Simulation summary

## Ti8C4N3 (C2/m)
r2SCAN results
reflectance (450 nm): 38 %
reflectance (550 nm): 44 %
reflectance (633 nm): 48 %
reflectance (650 nm): 47 %

## Y2NiRhGa4 (Amm2)
r2SCAN results
reflectance (450 nm): 46 %
reflectance (550 nm): 53 %
reflectance (633 nm): 59 %
reflectance (650 nm): 58 %

## InVNb2 (P4/mmm)
r2SCAN results
reflectance (450 nm): 59 %
reflectance (550 nm): 56 %
reflectance (633 nm): 57 %
reflectance (650 nm): 57 %

## In3SrBa2 (Cmmm)
r2SCAN results
reflectance (450 nm): 63 %
reflectance (550 nm): 63 %
reflectance (633 nm): 60 %
reflectance (650 nm): 59 %

## Ni4MoV (C2/m)
r2SCAN results
reflectance (450 nm): 66 %
reflectance (550 nm): 63 %
reflectance (633 nm): 60 %
reflectance (650 nm): 60 %

## Al2Ag4Mg3 (C2/m)
r2SCAN results
reflectance (450 nm): 76 %
reflectance (550 nm): 73 %
reflectance (633 nm): 71 %
reflectance (650 nm): 70 %

## Al12AuY4 (Im-3m)
r2SCAN results
reflectance (450 nm): 61 %
reflectance (550 nm): 62 %
reflectance (633 nm): 59 %
reflectance (650 nm): 59 %

## ScLaB12 (P4/mmm)
r2SCAN results
reflectance (450 nm): 34 %
reflectance (550 nm): 25 %
reflectance (633 nm): 15 %
reflectance (650 nm): 14 %

## Bi3SnPd4Ba2 (P-4m2)
r²SCAN+rVV10 results
reflectance (450 nm): 33 %
reflectance (550 nm): 42 %
reflectance (633 nm): 59 %
reflectance (650 nm): 60 %

## Ir2MgSi (Cmcm)
r2SCAN results
reflectance (450 nm): 48 %
reflectance (550 nm): 46 %
reflectance (633 nm): 42 %
reflectance (650 nm): 45 %

## SnPtMg2La (I4mm)
r2SCAN results
reflectance (450 nm): 54 %
reflectance (550 nm): 54 %
reflectance (633 nm): 62 %
reflectance (650 nm): 63 %

## Zr2PdC (Cmcm)
r2SCAN results
reflectance (450 nm): 45 %
reflectance (550 nm): 44 %
reflectance (633 nm): 54 %
reflectance (650 nm): 53 %

## Nb5Sr4BaO15 (P4/mmm)
r2SCAN results
reflectance (450 nm): 6 %
reflectance (550 nm): 12 %
reflectance (633 nm): 82 %
reflectance (650 nm): 84 %

## SnPt3Sr2Ge4 (P-4m2)
r2SCAN results
reflectance (450 nm): 45 %
reflectance (550 nm): 54 %
reflectance (633 nm): 54 %
reflectance (650 nm): 55 %

## Y3Mg3RhCu2 (P-62m)
r2SCAN results
reflectance (450 nm): 49 %
reflectance (550 nm): 57 %
reflectance (633 nm): 63 %
reflectance (650 nm): 62 %

## RuAcSiH (P4/nmm)
r2SCAN results
reflectance (450 nm): 34 %
reflectance (550 nm): 44 %
reflectance (633 nm): 37 %
reflectance (650 nm): 36 %